DFT results

Crystal & Space group & System & Functional & Remark & Result & measured \\
\hline
Cu2ZnGaTe4 & I-42m & - & r2SCAN+rVV10 & - & states at Fermi level with spin-orbit coupling 0.43 per eV per atom & - \\
LiK$_2$Sb & Cmcm, orthorhombic & Zn$_\text{Li}$, substituted fraction x = 1/8 & r²SCAN & doubtful: the moment doesn't fit the electron count, so bands are partly filled on this k-mesh & net spin moment of the cell 0.518 μB; largest spin moment on one atom 0.051 μB & - \\
LiAg3Cl4 & I-42m & (100) surface, 5.8 Å film & HSE06 & - & surface ionization energy 8.04 eV & - \\
zinc-blende AlP & F-43m & - & r²SCAN & - & band gap's slope at 300 K (by thermal expansion) 0.02 meV/K; band gap's zero point shift (by thermal expansion) 9 meV; band gap's shift at 300 K (by thermal expansion) 10 meV & - \\
tungsten diphosphide & Cmc2$_1$, orthorhombic & C$_\text{P}$ (5-fold site), 6.25% C substitution & MVS & - & density of states within about 0.4 eV of the Fermi level 0.189 states/eV per atom & - \\
ScPdAgGa & F-43m & - & r²SCAN & - & electrons per atom (filled shells, Sc 3d) 1.8; band centre from the Fermi level (filled shells, Sc 3d) -2.45 eV; electrons per atom (filled shells, Pd 4d) 9.3; band centre from the Fermi level (filled shells, Pd 4d) -3.39 eV; electrons per atom (filled shells, Ag 4d) 9.7; band centre from the Fermi level (filled shells, Ag 4d) -5.68 eV & - \\
FeCo5Li2 & I4/mmm & -0.8% uniaxial strain along [100] & PBEsol+DMFT & - & largest lasting moment of a d shell in the paramagnet 2.002 μB; largest instantaneous moment of a d shell 2.442 μB & - \\
LaRh2PtB & P4/mmm & - & r²SCAN & - & field gradient's asymmetry (B) 0.00 & - \\
MnV2S4 & C2/m & - & r²SCAN & - & net magnetic moment 0.14 μB per atom & - \\
AlYTeO$_6$ & P-31c, trigonal & Vac$_\text{Te}$, growth conditions giving the lowest defect formation energy & r2SCAN with HSE06 band edges & - & formation energy with Fermi level in mid gap 10.21 eV & - \\
RuTeSe & P213 & - & HSE06 & - & net magnetic moment 0.00 μB per atom & - \\
Ba2NiRhIn6 & R-3m & - & r²SCAN & - & absorption of a small sphere in water (400 to 700 nm) 15 μm²/μm³; absorption of a small sphere in water (700 to 1350 nm) 3.8 μm²/μm³ & - \\
alpha-SnS & Pnma & interstitial S & r2SCAN+rVV10 with HSE06 band edges & further charges may be stable & transition level above valence band (0/-2) 1.03 eV; transition level below conduction band (0/-2) 0.15 eV & - \\
(C$_2$H$_6$OS)(CH$_2$Cl$_2$) & P-1, triclinic & - & r2SCAN+rVV10 shifted to the HSE06 gap & - & refractive index at long wavelengths 1.64; electronic permittivity 2.68; refractive index at 589 nm 1.65; birefringence at long wavelengths 0.128; birefringence at 589 nm 0.135; Abbe number 53 & - \\
NiPS$_4$ & P-1, triclinic & - & r2SCAN+rVV10 & - & energy above hull 115 meV/atom; cohesive energy 3.70 eV/atom; density 2.50 g/cm³ & - \\
titanium dioxide & Pbcn, orthorhombic & - & HSE06 & - & computed band gap 3.55 eV & TiO2 (phase not stated): band gap = 3.0 eV (bulk) \\
Tm2H4S & R-3m & - & r²SCAN & - & volume 11.2 Å³ per atom & - \\
NpCdKCl$_6$ & P-31c, trigonal & - & r2SCAN+rVV10 & - & net magnetic moment 0.44 μB per atom & - \\
Pt$_8$MgSr$_3$ & R3m, rhombohedral & - & r²SCAN & - & resistivity times mean free path along worst axis 15.8 ×10⁻¹⁶ Ω m² & - \\
Al$_3$CuLa$_3$ & C2/m, monoclinic & - & r²SCAN & - & volume 24.8 Å³ per atom & - \\
GeSi2Se6 & C2/c & - & r²SCAN & - & electronic permittivity by r2SCAN 6.45 & - \\
SiCl4 & I-42m & - & LDA & - & lowest optical phonon at the zone centre (negative if imaginary) 67.37 cm⁻¹ & - \\
UCdK$_2$S$_4$ & P2/m, monoclinic & - & r2SCAN+rVV10 & - & sizes of spin moments (with spin-orbit coupling, U) 1.80 μB; net spin moment (with spin-orbit coupling) 1.91 μB per formula unit & - \\
SnNiIn & F-43m, cubic & - & HSEsol & - & bulk modulus 105 GPa & - \\
TiCaTeO$_6$ & P312, trigonal & Al$_\text{Ti}$ & r2SCAN with HSE06 band edges & - & emission width at 300 K (electron capture at charge 0) 0.71 eV & - \\
Al$_2$Ga$_2$YCa & P-3m1, trigonal & - & r²SCAN & - & mean Bader charge (Ca) 1.40 e; mean Bader charge (Y) 1.62 e; mean Bader charge (Ga) -2.29 e; mean Bader charge (Al) 0.78 e & - \\
zincblende zinc telluride & - & Cl$_\text{Te}$-Vac$_\text{Te}$ associate & HSE06 & the host may rearrange around Cl_Te–v_Te(+1) & net spin moment (charge +1) 0 μB & - \\
BiCaSbO$_6$ & P-31c, trigonal & electrons & r2SCAN with spin–orbit coupling & - & highest power factor over relaxation time (300 K) 2.8 ×10¹⁰ W/(m K² s); highest power factor over relaxation time (600 K) 7.6 ×10¹⁰ W/(m K² s); highest power factor over relaxation time (900 K) 13 ×10¹⁰ W/(m K² s) & - \\
RhGaSr$_3$O$_6$ & R-3c, rhombohedral & - & r²SCAN & - & bulk over shear modulus 1.89; longitudinal sound speed 5.96 km/s; transverse sound speed 3.32 km/s; mean sound speed 3.70 km/s; Debye temperature 465 K; minimum lattice thermal conductivity 1.3 W/(m K) & - \\
WC-type ZrSe & P-6m2 & (10-11) surface & r²SCAN & - & surface energy 1.41 J/m² & - \\
cubic iridium (111) on a rhombohedral Bi$_4$Se$_3$ (0001) substrate & - & - & r2SCAN+rVV10 & - & work of separation 1.72 J/m²; shortest distance across 2.70 Å; contact potential 1.13 eV & - \\
CaLaPS & R3m & - & r2SCAN with spin–orbit coupling & - & valence spin splitting 0.00 meV; conduction spin splitting 0.00 meV; conduction spin splitting coefficient α 0.09 eV Å & - \\